First-principles data

[PBEsol] HoBi (Fm-3m) (remark: other calculations of this phase find no net moment): magnetic moment = 3.71 μB/formula unit
[HISS] SrMn2As2 (P-3m1) (remark: not the ground state; doubtful: it relaxed to a cell whose proportions differ from the given one's by over 8%): magnetic moment = 10.0 μB/formula unit
[r2SCAN+rVV10] Pb2Pd3S2 (R-3m): magnetic moment = 0.00 μB/formula unit
[r²SCAN] EuYbCu2Sb2 (P-3m1): magnetic moment = 7.0 μB/formula unit
[r2SCAN+U] CoLi6Cl8 Suzuki phase: magnetic moment = 0.00 μB/formula unit
[r2SCAN+rVV10] MoHgTe (P63/mmc): magnetic moment = 0.00 μB/formula unit
[r²SCAN] BaCaFeN2 (C2/m): magnetic moment = 0.00 μB/formula unit
[r²SCAN] ZnLa7Ca16Sb8O48 (P1) (remark: the magnetic order is undecided): magnetic moment = 0.99 μB/formula unit
[vdW-DF-cx] CeSi (Pnma): magnetic moment = 0.7 μB/formula unit
[r2SCAN+U] Tl2InNpBr8 (P2/m): magnetic moment = 4.00 μB/formula unit
[WC] ZrHfCoFeMn2Si4 (P2) (remark: another spin order may be lower): magnetic moment = 6.16 μB/formula unit
[r²SCAN] PtSc2Li (Fm-3m): magnetic moment = 0.00 μB/formula unit
[r²SCAN] AgCa2SrLi (Amm2): magnetic moment = 0.00 μB/formula unit
[r²SCAN] Ru2Ca5Ge (I4/mcm): magnetic moment = 2.68 μB/formula unit
[r2SCAN+rVV10] PbCl2·2H2O (P21): magnetic moment = 0.00 μB/formula unit
[r²SCAN] SnRh2Ge (P21/c): magnetic moment = 0.00 μB/formula unit
[HSE06] CuNiCl4 (Cmmm) (remark: doubtful; another spin order may be lower): magnetic moment = 1.00 μB/formula unit
[EV93] V2CuO6 (P-1): magnetic moment = 1.00 μB/formula unit
[r2SCAN+U] CrTl3KF5 (R-3m): magnetic moment = 0.00 μB/formula unit
[HSE06] CoCaTeO5 (C2/c) (remark: other calculations of this phase find no net moment): magnetic moment = 3.00 μB/formula unit
[r²SCAN] CoSbS (Pbca): magnetic moment = 0.00 μB/formula unit
[r²SCAN] Co2ScSiC (Cmcm): magnetic moment = 0.00 μB/formula unit
[r2SCAN+rVV10] Cu4Zn3Ga2 (P4/mmm): magnetic moment = 0.00 μB/formula unit
[PBEsol] V3Mn3Sn2 (Amm2) (remark: another spin order may be lower): magnetic moment = 2.90 μB/formula unit
[r2SCAN+rVV10] RuNa2Br6 (R-3) (remark: another spin order may be lower): magnetic moment = 2.00 μB/formula unit
[r2SCAN+U] Ni2CdK3F9 (P-3m1): magnetic moment = 0.00 μB/formula unit
[r²SCAN] TaGaO2 (Cmcm): magnetic moment = 0.00 μB/formula unit
[PBEsol] MgNi12Si3 (P4/mmm) (remark: another spin order may be lower): magnetic moment = 1.16 μB/formula unit
[PBEsol] ZnIrBa2O6 (Fm-3m) (remark: other calculations of this phase find no net moment): magnetic moment = 2.67 μB/formula unit
[r2SCAN+rVV10] In8AuRb3 (I-4m2): magnetic moment = 0.00 μB/formula unit
[r²SCAN] ThY3N4 (Pm-3m): magnetic moment = 0.00 μB/formula unit
[r2SCAN+rVV10] TiMnF6 (R-3) (remark: other calculations of this phase find no net moment): magnetic moment = 5.00 μB/formula unit